[HSE06 + SOC] Ge/Al0.75Ga0.25As0.375P0.5Sb0.125 on GaAs(110) (remark: this method failed a lab check: barrier for electrons): CBO (Al0.75Ga0.25As0.375P0.5Sb0.125 − Ge) = 0.0339 eV
[a dielectric-dependent hybrid + SOC] β-AlIn0.25Ga0.75O3/β-Ga2O3 heterojunction, (001) orientation, at the in-plane lattice constant of β-Al0.25Ga1.75O3: CBO (β-Ga2O3 − β-AlIn0.25Ga0.75O3) = -0.517 eV, calculated E_g(β-AlIn0.25Ga0.75O3) = 5.753 eV, calculated E_g(β-Ga2O3) = 5.102 eV
[HSE06 + SOC] In0.625Al0.375P/In0.375Ga0.625As0.9375P0.0625 on In0.5Al0.5P(001): CBO (In0.375Ga0.625As0.9375P0.0625 − In0.625Al0.375P) = -0.623 eV, VBO (In0.625Al0.375P − In0.375Ga0.625As0.9375P0.0625) = -0.719 eV, calculated E_g(In0.625Al0.375P) = 2.22 eV, calculated E_g(In0.375Ga0.625As0.9375P0.0625) = 0.880 eV
[HSE06 + SOC] Al0.125Ga0.875As/Al0.5Ga0.5As heterojunction, (001) orientation, at the in-plane lattice constant of GaAs: CBO (Al0.5Ga0.5As − Al0.125Ga0.875As) = 0.300 eV, VBO (Al0.125Ga0.875As − Al0.5Ga0.5As) = 0.217 eV, calculated E_g(Al0.125Ga0.875As) = 1.44 eV, calculated E_g(Al0.5Ga0.5As) = 1.96 eV
[HSE06 + SOC] Hg0.375Zn0.625S/Ge heterojunction, (110) orientation, at the in-plane lattice constant of Ge (remark: this method failed a lab check: barrier for electrons): CBO (Ge − Hg0.375Zn0.625S) = 0.440 eV
[HSE06 + SOC] Cd0.625Mg0.375Se/Hg0.5Cd0.5Se heterojunction, (001) orientation, at the in-plane lattice constant of GaSb: CBO (Hg0.5Cd0.5Se − Cd0.625Mg0.375Se) = -1.014 eV, VBO (Cd0.625Mg0.375Se − Hg0.5Cd0.5Se) = -0.517 eV, calculated E_g(Cd0.625Mg0.375Se) = 2.043 eV, calculated E_g(Hg0.5Cd0.5Se) = 0.511 eV
[a dielectric-dependent hybrid + SOC] CaSnO3/Ba0.5Pb0.5TiO3 heterojunction, (001) orientation, at the in-plane lattice constant of GdScO3 (remark: this method failed a lab check: barrier for electrons): CBO (Ba0.5Pb0.5TiO3 − CaSnO3) = -0.694 eV
[HSE06 + SOC] Zn0.875Mg0.125Se/Ge heterojunction, (110) orientation, at the in-plane lattice constant of Ge (remark: this method failed a lab check: barrier for electrons): CBO (Ge − Zn0.875Mg0.125Se) = -0.057 eV
[a dielectric-dependent hybrid + SOC] Ba0.5Ca0.5Sn0.5Ti0.5O3/La0.5Y0.5ScO3 on SrHf0.25Ti0.75O3(001) (remark: this method failed a lab check: barrier for electrons): CBO (La0.5Y0.5ScO3 − Ba0.5Ca0.5Sn0.5Ti0.5O3) = 1.796 eV
[a dielectric-dependent hybrid + SOC] AgNbO3/La0.5Bi0.5ScO3 heterojunction, (001) orientation, at the in-plane lattice constant of PbHf0.75Ge0.25O3 (remark: this method failed a lab check: barrier for electrons): CBO (La0.5Bi0.5ScO3 − AgNbO3) = 1.63 eV
[a dielectric-dependent hybrid + SOC] LaGa0.5In0.5O3/LaGaO3 on SrTiO3(001) (remark: this method failed a lab check: barrier for electrons): CBO (LaGaO3 − LaGa0.5In0.5O3) = 0.188 eV
[a dielectric-dependent hybrid + SOC] LaAl0.5Y0.5O3/KNbO3 heterojunction, (001) orientation, at the in-plane lattice constant of KNbO3 (remark: this method failed a lab check: barrier for electrons): CBO (KNbO3 − LaAl0.5Y0.5O3) = -3.693 eV
[HSE06 + SOC] InSb/In0.75Al0.25Sb on In0.75Al0.25Sb(110): CBO (In0.75Al0.25Sb − InSb) = 0.215 eV, calculated E_g(In0.75Al0.25Sb) = 0.531 eV
[HSE06 + SOC] In0.75Ga0.25As/In0.875Al0.125As heterojunction, (001) orientation, at the in-plane lattice constant of InP: CBO (In0.875Al0.125As − In0.75Ga0.25As) = 0.127 eV, VBO (In0.75Ga0.25As − In0.875Al0.125As) = 0.025 eV, calculated E_g(In0.75Ga0.25As) = 0.448 eV, calculated E_g(In0.875Al0.125As) = 0.600 eV
[HSE06 + SOC] In0.9375Al0.0625As/In0.1875Al0.0625Ga0.75Sb heterojunction, (001) orientation, at the in-plane lattice constant of GaSb: CBO (In0.1875Al0.0625Ga0.75Sb − In0.9375Al0.0625As) = 0.780 eV, VBO (In0.9375Al0.0625As − In0.1875Al0.0625Ga0.75Sb) = -0.624 eV, calculated E_g(In0.9375Al0.0625As) = 0.359 eV, calculated E_g(In0.1875Al0.0625Ga0.75Sb) = 0.514 eV
[HSE06 + SOC] Si0.21875Ge0.78125/Ge on Si0.25Ge0.75(001): CBO (Ge − Si0.21875Ge0.78125) = -0.00789 eV, VBO (Si0.21875Ge0.78125 − Ge) = -0.226 eV, calculated E_g(Si0.21875Ge0.78125) = 0.938 eV, calculated E_g(Ge) = 0.704 eV
[a dielectric-dependent hybrid + SOC] PbHfO3/Ba0.5Ca0.5HfO3 on PrScO3(001) (remark: this method failed a lab check: barrier for electrons): CBO (Ba0.5Ca0.5HfO3 − PbHfO3) = 1.241 eV
[HSE06 + SOC] In0.25Al0.75P/In0.3125Ga0.6875P heterojunction, (110) orientation, at the in-plane lattice constant of Al0.9375Ga0.0625As: CBO (In0.3125Ga0.6875P − In0.25Al0.75P) = 0.134 eV, VBO (In0.25Al0.75P − In0.3125Ga0.6875P) = -0.396 eV, calculated E_g(In0.25Al0.75P) = 2.14 eV, calculated E_g(In0.3125Ga0.6875P) = 1.87 eV
[HSE06 + SOC] AlSb/Hg0.5Zn0.5Te on AlSb(110) (remark: this method failed a lab check: barrier for electrons): CBO (Hg0.5Zn0.5Te − AlSb) = -0.749 eV
[a dielectric-dependent hybrid + SOC] β-Ga2O3/β-AlIn0.5Ga0.5O3 heterojunction, (010) orientation, at the in-plane lattice constant of β-In0.25Ga1.75O3: CBO (β-AlIn0.5Ga0.5O3 − β-Ga2O3) = 0.159 eV, calculated E_g(β-Ga2O3) = 4.856 eV, calculated E_g(β-AlIn0.5Ga0.5O3) = 5.085 eV
[HSE06 + SOC] MgS/In0.375Ga0.625As0.25P0.75 heterojunction, (110) orientation, at the in-plane lattice constant of GaAs (remark: this method failed a lab check: barrier for electrons): CBO (In0.375Ga0.625As0.25P0.75 − MgS) = -0.523 eV
[a dielectric-dependent hybrid + SOC] SrZr0.75Ti0.25O3/PbHfO3 heterojunction, (001) orientation, at the in-plane lattice constant of SrZr0.75Ti0.25O3 (remark: this method failed a lab check: barrier for electrons): CBO (PbHfO3 − SrZr0.75Ti0.25O3) = -0.122 eV
[HSE06 + SOC] InAs/In0.1875Al0.5625Ga0.25As0.25Sb0.75 heterojunction, (001) orientation, at the in-plane lattice constant of InP: CBO (In0.1875Al0.5625Ga0.25As0.25Sb0.75 − InAs) = 1.13 eV, VBO (InAs − In0.1875Al0.5625Ga0.25As0.25Sb0.75) = -0.341 eV, calculated E_g(InAs) = 0.319 eV, calculated E_g(In0.1875Al0.5625Ga0.25As0.25Sb0.75) = 1.11 eV
[HSE06 + SOC] AlAs0.9375P0.0625/Al0.6875Ga0.3125As heterojunction, (110) orientation, at the in-plane lattice constant of GaAs: CBO (Al0.6875Ga0.3125As − AlAs0.9375P0.0625) = 0.186 eV, VBO (AlAs0.9375P0.0625 − Al0.6875Ga0.3125As) = -0.222 eV, calculated E_g(AlAs0.9375P0.0625) = 1.986 eV, calculated E_g(Al0.6875Ga0.3125As) = 1.950 eV